First-principles data

With PET-OMAD-S (machine-learned potential), we obtain for BSi₂P (#122) an atomic volume of 15.0 A^3/atom.
Calculations on the point defect Te_B in zinc-blende BP (#216) (substituted fraction x = 1/27) with PET-OMat-S (machine-learned potential) yield a substitutional energy of 6.83 eV.
Calculations on TaMn (#221) (double counting: fixed, bands: pbesol, kelvin: 600) with PBEsol+DMFT at 600 K with a fixed double counting, paramagnetic yield a paramagnetic DMFT band gap of 0.0 eV, a ratio of the DMFT effective mass to the band mass of 1.17, a Sommerfeld parameter γ per f.u. in dynamical mean-field theory (DMFT) of 1.3 mJ/(mol K²), a largest dynamically screened local magnetic moment along a single axis in the paramagnetic phase (DMFT) of 0.06 μB and a largest single-axis instantaneous local moment from dynamical mean-field theory of 1.75 μB.
With r2SCAN with HSE06 band edges, we obtain for Zr on La's site in hexagonal La2O3 (P-3m1) (in the growth that favours it most) (remark: further charges may be stable) an E_form (E_F at midgap) of -0.50 eV.
Calculations on the point defect Oᵢ (q = 0) in Pd₅CuAl₆ (#10) (supercell size: 24 atoms) with vdW-DF-cx yield a DOS near E_F (about ±0.4 eV) of 0.255 states/eV per atom.
With r2SCAN+rVV10 with HSE06 band edges, we obtain for the point defect Mn_Cu in Cu₂SiTe₃ (#9) (4a site at x = 0.01, y = 0.25, z = 0.5, growth conditions giving the lowest defect formation energy) a formation energy E_f of the defect with charge 0 for a Fermi level at the top of the valence band of 1.17 eV and a formation energy E_f of the defect with charge -1 for a Fermi level at the top of the valence band of 2.28 eV.
Calculations on CaCo₂In₅ (#71) with r2SCAN meta-GGA yield a cohesion energy of 2.99 eV/atom and a calculated density of 6.96 g cm⁻³.
Calculations on ZrNiSi₂ (#63) with the RPA on the bulk modulus (on r2SCAN's orbitals) yield a bulk modulus in the random-phase approximation of 168 GPa.
With r2SCAN meta-GGA, we obtain for AgZnF₅ (#2) an isochoric specific heat capacity (298 K) of 0.556 J g⁻¹ K⁻¹.
With r2SCAN meta-GGA, we obtain for GdRuGe (#62) (remark: metallic, and in good metals electrons carry most of the heat) a Pugh's ratio B/G of 2.40, a longitudinal sound velocity of 4.50 km s⁻¹, a transverse acoustic velocity of 2.33 km s⁻¹, a Debye velocity of 2.61 km s⁻¹, a Debye characteristic temperature of 291 K and a minimal lattice thermal conductivity (k_min) of 0.72 W/mK.
With r2SCAN+U, we obtain for Cu₃Mn(SeO₃)₄ (#2) an electron DOS effective mass of 3.5 m_0, an effective density of states at the conduction band edge at 300 K of 1.6e+20 cm⁻³, an energy separation to the next conduction band of the same spin of 0.19 eV, an absolute energy difference between the majority- and minority-spin conduction band edges of 2.87 eV, a hole effective mass m_h* of 4.4 m_0 and a hole density-of-states effective mass of 5.0 m_0.
With r2SCAN with HSE06 band edges, we obtain for the point defect Y_Sc in YScO₂Se (#11) a (+/0) donor level above the valence band of 0.03 eV and a (+/0) donor level below the conduction band of 3.22 eV.